Ni13Ga9 with In on 2 of 9 Ga sites
functional: r2SCAN
ΔV/V on formation from the elements: -15.0 %
heat of formation (ΔH_form): -0.312 eV/atom
E_hull (compound itself excluded from the hull): 0.028 eV/atom

AgIn with Ga on 2 of 10 In sites
functional: r2SCAN
remark: it fails the test of stability
ΔV/V on formation from the elements: -4.62 %
heat of formation (ΔH_form): 0.0247 eV/atom
E_hull (compound itself excluded from the hull): 0.070 eV/atom

co-substituted Au3In (Pd on 2/18 Au sites, Al on 2/6 In sites)
functional: r2SCAN
remark: it fails the test of stability
ΔV/V on formation from the elements: -4.16 %
heat of formation (ΔH_form): -0.2209 eV/atom
E_hull (compound itself excluded from the hull): 0.0300 eV/atom

Pt3Sn with antimony occupying 2 out of 5 tin sites
functional: r2SCAN
ΔV/V on formation from the elements: -12.4 %
heat of formation (ΔH_form): -0.300 eV/atom
E_hull (compound itself excluded from the hull): 0.051 eV/atom